{"formula": "NiMn3Cm4O12", "sg": "P-1", "xc": "r2SCAN+U", "formation energy relative to the convex hull [meV atom⁻¹]": 4, "D_calc [g/cm3]": 10.03, "total magnetic moment [μB per formula unit]": 15, "formation energy per atom including spin-orbit coupling [eV per atom]": -2.778}
{"formula": "NaTlNpCl5", "sg": "C2/c", "xc": "r2SCAN+rVV10", "formation energy relative to the convex hull [meV atom⁻¹]": 100, "E_coh [eV per atom]": 3.88, "D_calc [g/cm3]": 4.30, "formation energy per atom including spin-orbit coupling [eV per atom]": -1.953}
{"formula": "La3BeAlS7", "sg": "P63", "xc": "r2SCAN meta-GGA", "formation energy relative to the convex hull [meV atom⁻¹]": 66, "E_coh [eV per atom]": 5.32, "D_calc [g/cm3]": 4.17}
{"formula": "BaSr2CuF8", "sg": "P-1", "xc": "r2SCAN+U", "formation energy relative to the convex hull [meV atom⁻¹]": 76, "D_calc [g/cm3]": 4.49}
{"formula": "CsNa2LiH4", "sg": "Cmcm", "xc": "r2SCAN meta-GGA", "formation energy relative to the convex hull [meV atom⁻¹]": 36, "E_coh [eV per atom]": 2.01, "D_calc [g/cm3]": 2.35}
{"formula": "Ba2Cu2RhO6", "sg": "C2/m", "xc": "r2SCAN+U", "formation energy relative to the convex hull [meV atom⁻¹]": 107, "D_calc [g/cm3]": 6.39}
{"formula": "CsCrP2O2Se5", "sg": "P1", "xc": "r2SCAN+rVV10", "formation energy relative to the convex hull [meV atom⁻¹]": 196, "E_coh [eV per atom]": 3.72, "D_calc [g/cm3]": 4.11}
{"formula": "Cs2CuMgCl5", "sg": "Cmc21", "xc": "r2SCAN+rVV10", "formation energy relative to the convex hull [meV atom⁻¹]": 73, "E_coh [eV per atom]": 3.47, "D_calc [g/cm3]": 3.36}
{"formula": "Y3Ge6N11", "sg": "P4bm", "xc": "r2SCAN meta-GGA", "formation energy relative to the convex hull [meV atom⁻¹]": 34, "E_coh [eV per atom]": 5.08, "D_calc [g/cm3]": 5.29}
{"formula": "K2CdZr3S8", "sg": "R3m", "xc": "r2SCAN+rVV10", "formation energy relative to the convex hull [meV atom⁻¹]": 18, "E_coh [eV per atom]": 4.88, "D_calc [g/cm3]": 3.13}
{"formula": "C3H5NO", "sg": "P21/c", "xc": "r2SCAN+rVV10", "formation energy relative to the convex hull [meV atom⁻¹]": 173, "E_coh [eV per atom]": 4.54, "D_calc [g/cm3]": 1.27}
{"formula": "NaTl3In2Cl6", "sg": "C2/m", "xc": "r2SCAN+rVV10", "formation energy relative to the convex hull [meV atom⁻¹]": 66, "E_coh [eV per atom]": 3.03, "D_calc [g/cm3]": 5.17, "formation energy per atom including spin-orbit coupling [eV per atom]": -1.204}
{"formula": "Ca(OH)Cl·4H2O", "sg": "P-1", "xc": "r2SCAN+rVV10", "formation energy relative to the convex hull [meV atom⁻¹]": 0.0, "E_coh [eV per atom]": 3.83, "D_calc [g/cm3]": 1.89}
{"formula": "KTlIn2I8", "sg": "I-4m2", "xc": "r2SCAN+rVV10", "formation energy relative to the convex hull [meV atom⁻¹]": 55, "E_coh [eV per atom]": 2.46, "D_calc [g/cm3]": 4.22, "formation energy per atom including spin-orbit coupling [eV per atom]": -0.754}
{"formula": "Ra2CaCu2HgO6", "sg": "P4/mmm", "xc": "r2SCAN meta-GGA", "formation energy relative to the convex hull [meV atom⁻¹]": 1, "E_coh [eV per atom]": 4.34, "D_calc [g/cm3]": 7.64, "formation energy per atom including spin-orbit coupling [eV per atom]": -1.825}
{"formula": "Rb2PbBr3Cl", "sg": "Immm", "xc": "r2SCAN+rVV10", "formation energy relative to the convex hull [meV atom⁻¹]": 68, "E_coh [eV per atom]": 3.13, "D_calc [g/cm3]": 3.87, "formation energy per atom including spin-orbit coupling [eV per atom]": -1.588}